First-principles data

LaF$_{3}$ in P6$_{3}$cm by r2SCAN -> unit cell volume (Z = 6) 328.1 Å³
Sc5Ir2Ga5 in Immm by r2SCAN -> unit cell volume (Z = 2) 433.0 Å³, volume per atom 18.04 Å³
Sr$_{2}$PtSb$_{2}$ in C2/m by r2SCAN+rVV10 -> unit cell volume (20 atoms) 585.6 Å³
Y$_{2}$MgTe$_{4}$ in P2/m by r2SCAN+rVV10 -> unit cell volume 223.0 Å³, number of formula units Z 1
Cu2InGaSe4 in I-4 by PET-OMat-S (machine-learned potential) -> unit cell volume 383.4 Å³, number of formula units Z 2
ErLuH$_{2}$O$_{2}$ in P-4m2 by r2SCAN -> unit cell volume (6 atoms) 69.12 Å³, volume per atom 11.52 Å³
PdIrGeSi in Pmn2$_{1}$ by PBE -> unit cell volume 123.8 Å³, number of formula units Z 2
CoCu$_{7}$In$_{4}$ in P-3m1 by AM05 -> unit cell volume 171.3 Å³, number of formula units Z 1, volume per atom 14.28 Å³